Calculated properties

crystal & space group & method & unit cell volume [Å³] & number of atoms in the cell & volume per atom [Å³] \\
\hline
cubic CuLi & #221 & MS2 & 23.92 & 2 & 11.96 \\